DFT results

[VASP (PBE)] carbon in the (001) face of germanium at −2.5 percent strain with the antimony chemical potential set to Δμ = −0.08 eV: surface energy = 0.282 J/m², distance to a phase boundary = 0.53 eV, segregation energy = -0.0318 eV
[r²SCAN+rVV10, for its lowest face] RaAc2Te3S3 [Pmmn]: surface energy = 0.53 J/m², work function = 4.98 eV